Crystal; Symmetry; Theory; Result
Cu3 P1 S4; #215; vdW-DF3-opt1; "unit-cell volume 135.9 Å³; number of atoms in the cell 8; volume per atom 16.99 Å³"
Bi2 S4 Sn1; #166; r2SCAN+rVV10; "unit-cell volume (hexagonal axes) 538.0 Å³; number of formula units Z 3"
As1 Bi3 S2 Se4; #8; rVV10; "unit-cell volume 552.4 Å³; number of atoms in the cell 20; volume per atom 27.62 Å³"
Hf3 Si2; #127; SOGGA; "unit-cell volume (Z = 2) 174.5 Å³; volume per atom 17.45 Å³"
K3 S4 Tl2; #15; r2SCAN+rVV10; unit-cell volume (36 atoms) 1092 Å³
C1 Ge1 Si2; #160; DFT (PBE); "unit-cell volume (hexagonal axes) 186.2 Å³; number of formula units Z 3; volume per atom 15.52 Å³"
Co2 O5 V1; #58; r2SCAN+U; "unit-cell volume (32 atoms) 411.2 Å³; volume per atom 12.85 Å³"
La2Ni2Al; Immm; DFT (PBEsol); "unit-cell volume 200.5 Å³; number of atoms in the cell 10"
La1 O3 Sc1; #74; r2SCAN meta-GGA; unit-cell volume (Z = 4) 266.2 Å³
Co1 Na4 O4; #14; r2SCAN meta-GGA; "unit-cell volume 489.6 Å³; number of formula units Z 4"
P4 Rh4 S1 Se3; #146; HSE06 hybrid DFT; "unit-cell volume (hexagonal axes) 568.5 Å³; number of formula units Z 3"
Y3Pd2Al7; R-3m; MACE-MPA-0 (machine-learned potential); unit-cell volume (hexagonal axes, Z = 3) 684.7 Å³